cubic W2Ni21B6 in Fm-3m, No. 225; r²SCAN; states at the Fermi level 0.53 per eV per atom
monoclinic Ba2CeNbO6 (barium cerium niobate) in C2/m, No. 12; r2SCAN+U; site moments (Ce) 0.93 μB
trigonal Nb4Ga2CN in P-3m1, No. 164; r²SCAN; field gradient Vzz (Ga) -13.8 ×10²¹ V/m²; field gradient's asymmetry (Ga) 0.00; quadrupole coupling size (Ga) 56.9 MHz; highest NQR line (Ga) 28.5 MHz; field gradient Vzz (C) 0.28 ×10²¹ V/m²; field gradient's asymmetry (C) 0.00
zircon (ZrSiO4), temperature: 300; r²SCAN; lattice thermal conductivity in its best direction at 300 K by the Boltzmann equation in r2SCAN 24.18 W/(m K); mean lattice thermal conductivity with one isotope of each element at 300 K by the Boltzmann equation in r2SCAN 21.96 W/(m K); share of the heat-carrying phonons' scattering that is by four-phonon collisions at 300 K by the Boltzmann equation in r2SCAN 4.0 %; free path beyond which half of the heat is carried at 300 K by the Boltzmann equation in r2SCAN 54.3 nm; lattice thermal conductivity along a at 300 K by the Boltzmann equation in r2SCAN 20.22 W/(m K); lattice thermal conductivity along b at 300 K by the Boltzmann equation in r2SCAN 20.22 W/(m K) [experimental value: thermal conductivity = 0.0401 W/(cm K) (zircon, single crystal, in the basal plane, 318.7 K, natural crystal with some impurity)]
monoclinic BiNb2O6 in C2/m, No. 12; r²SCAN; volume 14.2 Å³ per atom
corundum-type indium sulfide, Tm at the In position, at the chemical potential limit most favorable to the defect; r2SCAN with HSE06 band edges; formation energy with Fermi level in mid gap 0.31 eV
cubic WRu4Ga3 in Im-3m, No. 229; rev-vdW-DF2; calculated band gap 0.00 eV
hexagonal La2PdAs2 in P6_3/mmc, No. 194, neutral antisite La on the Pd sublattice, relative to the pure elements, supercell of 30 atoms; optB88-vdW (remark: doubtful: it includes the strain energy of another functional's geometry); formation energy 2.66 eV
tetragonal Pd5Au2Te in I4/mmm, No. 139; r²SCAN; volume 16.4 Å³ per atom
orthorhombic TlBi2UO8 in Cmmm, No. 65; r²SCAN; states at Fermi level with spin-orbit coupling 0.18 per eV per atom
Sc6Co2Cu in Immm; r²SCAN; net magnetic moment 0.00 μB per atom
cubic CaPbF6 (calcium hexafluoroplumbate) in Fm-3m, No. 225, under 8 GPa; G0W0+BSE; binding energy of the lowest direct exciton 3.006 eV; energy of the lowest bright exciton 5.902 eV; refractive index at 589 nm with excitons 1.451